r2SCAN+rVV10, against HSE06's band edges gives P replacing Se (P$_{Se}$) in Ag$_{2}$SiSe$_{3}$ (space group Cmc2$_{1}$) a defect's acceptor level, above the valence-band top of 0.19 eV, a defect's deepest level, from the nearer band edge of 0.19 eV, a peak of the defect's emission of 1.18 eV and a defect's classical barrier to capture of 3.07 eV. r²SCAN gives a (11-20)-oriented Co$_{4}$GaGe$_{3}$ surface (space group R3) (no spin) a surface energy of 1.53 J/m². r2SCAN+U shifted to the HSE06 gap predicts that SrMnO2Br (space group Cmcm) has a refractive index at 589 nm (along a) of 1.90, a refractive index at 589 nm (along b) of 1.77 and a refractive index at 589 nm (along c) of 1.97. r²SCAN gives Pt$_{3}$Te$_{2}$ (space group R32) a calculated band gap of 0.00 eV. r²SCAN gives Mg$_{2}$Ag$_{2}$Ga$_{3}$ (space group C2/m) an elastic constant (C44) of 31.5 GPa, an elastic constant (C55) of 23.9 GPa, an elastic constant (C66) of 8.8 GPa, an elastic constant (C15) of 5.0 GPa, an elastic constant (C25) of -1.4 GPa and an elastic constant (C35) of 9.5 GPa. WC predicts that MoAg (space group Pm-3m) has a density of states within about 0.2 eV of the Fermi level of 1.375 states/eV per atom and a mean Fermi velocity of 3.996 10⁵ m/s. r2SCAN shifted to the HSE06 gap gives Li$_{4}$Tb$_{3}$ErS$_{8}$ (space group R-3m) (remark: 4f levels left out) an onset of direct absorption at 1 per μm of 3.79 eV, a calculated onset above band gap of 0.98 eV, an onset of direct absorption at 10 per μm of 3.86 eV, a direct absorption at 589 nm of 0.00 per μm and an efficiency of an ideal solar cell 0.5 μm thick by direct absorption of 0.3 %. r2SCAN+rVV10 gives LiBeInBr4 (space group P21/m) a nearest neighbours (Be–Br) of 2.17 Å, a nearest neighbours (Li–Br) of 2.54 Å and a nearest neighbours (In–Br) of 3.27 Å. r²SCAN predicts that BaRh4O8 (space group R-3m) has a plasma frequency of 1.00 eV, a rms Fermi velocity of 1.48 ×10⁵ m/s, a resistivity times mean free path of 79.4 ×10⁻¹⁶ Ω m², a lowest plasma frequency of 0.10 eV, a highest plasma frequency of 1.22 eV and a resistivity times mean free path along best axis of 53.2 ×10⁻¹⁶ Ω m². RPBE gives iron pyrite (FeS$_{2}$) (remark: of the electrons alone, at long wavelengths) a refractive index of 4.52 and a birefringence of 0.000. When it is measured, the refractive index is 3.07. GGA-PBEsol gives Ta$_{3}$Cu$_{5}$ (space group P4/mmm) (+1.6% biaxial strain in the (001) plane) a calculated band gap of 0.00 eV. r²SCAN predicts that LiTiPb$_{2}$O$_{6}$ (space group R3) (+3% uniaxial strain along [1-100], other dimensions held) has a mean distance to the nearest neighbour of 2.033 Å, a shortest distance from Pb to its first shell of neighbours of 2.149 Å and a longest distance from Pb to its first shell of neighbours of 2.374 Å. r2SCAN+rVV10 gives Ca$_{2}$InCl$_{5}$ (space group Cmcm) a mean Bader basin volume (Ca) of 13.1 Å³, a mean Bader basin volume (In) of 32.2 Å³ and a mean Bader basin volume (Cl) of 33.4 Å³. r²SCAN gives PrCuGa$_{3}$ (space group I4mm) an electrons per atom (filled shells, Ga 4p) of 2.2 and a band centre from the Fermi level (filled shells, Ga 4p) of -3.24 eV. HSE predicts that Cs$_{5}$As$_{2}$Cl$_{2}$ (space group Cmce) has a calculated band gap of 0.78 eV. r2SCAN+SOC predicts that electrons in Ag2ZnSiS4 (space group Pmn21) has a highest power factor over relaxation time (300 K) of 1.9 ×10¹⁰ W/(m K² s), a highest power factor over relaxation time (600 K) of 5.3 ×10¹⁰ W/(m K² s) and a highest power factor over relaxation time (900 K) of 9.4 ×10¹⁰ W/(m K² s). r²SCAN gives ytterbium aluminum garnet (Yb$_{3}$Al$_{5}$O$_{12}$) (space group Ia-3d) an energy above hull of 0.0 meV/atom, a cohesive energy of 6.32 eV/atom, a density of 6.64 g/cm³ and a formation energy with spin-orbit coupling of -3.435 eV/atom. As measured, Yb3Al5O12 (Ia-3d) has a density of 6.62 g/cm³ (garnet). r2SCAN+rVV10 gives C$_{22}$H$_{15}$NOS (space group P-1) an electron effective mass of 9.60 electron masses. r2SCAN shifted to the HSE06 gap gives Be$_{2}$(BO$_{3}$)Cl (space group R-3c) a refractive index at long wavelengths of 1.58, an electronic permittivity of 2.50, a refractive index at 589 nm of 1.59, a birefringence at long wavelengths of 0.025, a birefringence at 589 nm of 0.027 and a Abbe number of 69. r²SCAN gives ordered Ge$_{0.5}$Si$_{0.5}$S$_{2}$ (space group I-4) (at 300 K) a median free path (heat carriers) of 51 nm, a median speed (heat carriers) of 2.5 km/s and a median lifetime (heat carriers) of 18 ps. r²SCAN predicts that Pt4GeSi (space group P4/mmm) has a resistivity times mean free path along worst axis of 17.9 ×10⁻¹⁶ Ω m². r2SCAN+U shifted to the HSE06 gap predicts that SrMnTaO$_{5}$ (space group C2/c) has an onset of direct absorption at 1 per μm of 2.96 eV, a calculated onset above band gap of 0.07 eV, an onset of direct absorption at 10 per μm of 3.18 eV, a direct absorption at 589 nm of 0.00 per μm and an efficiency of an ideal solar cell 0.5 μm thick by direct absorption of 4.8 %. r²SCAN gives YRh$_{4}$Ge$_{6}$ (space group I-42m) a density of 8.10 g/cm³, an energy above competing phases of 33 meV/atom, a cohesive energy of 5.07 eV/atom and a states at Fermi level of 0.30 per eV per atom. r²SCAN gives NiPt6Si2 (space group C2/m) a states at the Fermi level per eV per atom of its element (Ni 3d) of 0.83, a states at the Fermi level per eV per atom of its element (Pt 5d) of 0.41 and a states at the Fermi level per eV per atom of its element (Si 3p) of 0.14.